Simulation summary

r²SCAN, on the structure from r²SCAN+rVV10 run on ordered LiCd0.5Zn0.5Sb (space group P-4m2, no. 115) finished: ε∞ (r2SCAN) = 15.22
r²SCAN, on the structure from HSE06 run on Tl4WO5 (space group P-1, no. 2) finished: ε∞ (r2SCAN) = 6.43
r²SCAN, on the structure from r²SCAN run on digallium trisulfide (space group C2/m, no. 12) finished: ε∞ (r2SCAN) = 7.33; vs lab value: Ga2S3 (γ, F-43m): electronic permittivity = 5.8 (298 K, infrared reflectivity)